formula  symmetry  functional  result
α-SnSe  Pnma, no. 62  r2SCAN+rVV10  volume of the conventional unit cell 218.4 Å³; number of atoms in the cell 8
perovskite RbMnF3  Pm-3m  r2SCANh  conventional cell volume 75.20 Å³; number of atoms in the cell 5
K2Pd4In3  P-3m1, no. 164  r2SCAN+rVV10  volume of the unit cell (Z = 1) 242.0 Å³
Ag2Au6Sn  Immm  hybrid DFT (HSE06)  volume of the conventional unit cell 326.8 Å³; number of atoms in the cell 18
SrPt2Al9  P6/mmm, no. 191  PET-OMat-S (machine-learned potential)  unit-cell volume (Z = 1) 233.1 Å³
VNbW2C2  Pm, no. 6  DFT-PBEsol  unit cell volume (Z = 1) 73.56 Å³; volume per atom 12.26 Å³
Cd3Y3PtCu2  P-62m, no. 189  PET-OMat-S (machine-learned potential)  cell volume V (Z = 1) 194.9 Å³; volume per atom 21.65 Å³
CaCd2Sb2  C2/m, no. 12  DFT (LDA)  unit cell volume (Z = 2) 266.3 Å³
2H-AlP  -  LAK  cell volume V 83.06 Å³; number of atoms in the cell 4; volume per atom 20.76 Å³
Ru2Ti2CN  Pm, no. 6  DFT (r2SCAN)  unit-cell volume (Z = 1) 70.25 Å³
Ba4Zn6AlTlSn8  I-42m, no. 121  HSE03  cell volume (Z = 2) 1077 Å³
VRu2MoN4  P3m1, no. 156  PET-OMat-S (machine-learned potential)  unit cell volume 78.91 Å³; number of atoms in the cell 8; volume per atom 9.864 Å³
TiRh2Al3  P4/mmm, no. 123  hybrid DFT (HSE06)  unit cell volume 84.46 Å³; number of formula units Z 1
Y3P2Se  P-3m1, no. 164  DFT (r2SCAN)  unit cell volume (6 atoms) 139.7 Å³
Mg3Al2SiO8  Cm, no. 8  DFT (r2SCAN)  cell volume 276.6 Å³; number of atoms in the cell 28
WSi  P-6m2, no. 187  DFT (r2SCAN)  unit-cell volume (Z = 1) 29.66 Å³
K2S3  Cmc2_1, no. 36  DFT-PBEsol  unit cell volume 523.2 Å³; number of formula units Z 4
Sb2Te2Se  P-3m1, no. 164  r2SCAN+rVV10  volume of the conventional unit cell (5 atoms) 156.9 Å³
Ir2RhPt12  I4/m, no. 87  DFT-PBEsol  unit cell volume 443.6 Å³; number of formula units Z 2
CuTa2Sb3  P-4m2, no. 115  optB88-vdW  volume of the unit cell (Z = 1) 122.3 Å³
Ti2BN  Cmcm, no. 63  DFT (r2SCAN)  unit cell volume 161.5 Å³; number of formula units Z 4
CaSc2ZrO6  R3, no. 146  rigid-ion Morse (force field)  unit cell volume (hexagonal axes) 378.9 Å³; number of atoms in the cell 30
Cs2K2OIBr  I4mm  hybrid DFT (HSE06)  unit cell volume 548.7 Å³; number of formula units Z 2
Er4EuZn15  R-3m  PBE+U  unit-cell volume (hexagonal axes, Z = 3) 1162 Å³
ScCrF5  C2/m  r2SCAN+U  unit cell volume 410.2 Å³; number of formula units Z 4; volume per atom 14.65 Å³
arsenolite (As2O3)  -  SevenNet-l3i5+D3(BJ) (machine-learned potential)  unit cell volume 1347 Å³; number of formula units Z 16
AcCuTh2N4  Cmcm, no. 63  DFT (r2SCAN)  cell volume V (32 atoms) 529.3 Å³
L12 Fe3Pt  Pm-3m  BEEF-vdW  unit cell volume 53.48 Å³; number of atoms in the cell 4
FrCuPaSe3  Cmcm, no. 63  r2SCAN+rVV10  volume of the unit cell (24 atoms) 723.1 Å³
ZrPd3  Pm-3m, no. 221  WC  cell volume (Z = 1) 62.96 Å³; volume per atom 15.74 Å³
vacancy-ordered double perovskite Cs2WCl6  -  DFT-PBE  unit cell volume 1175 Å³; number of formula units Z 4
Pd7PbSb2  Fmmm  r2SCAN-L  conventional cell volume (40 atoms) 747.3 Å³; volume per atom 18.68 Å³